| Formula | Symmetry | System | Method | Lowest Γ-point phonon frequency excluding acoustic modes (imaginary reported as negative) [cm-1] |
|---|---|---|---|---|
| ZnInSn | P4/nmm | constrained to the ZnInGa lattice | PET-OMAD-S (machine-learned potential) | -33.37 |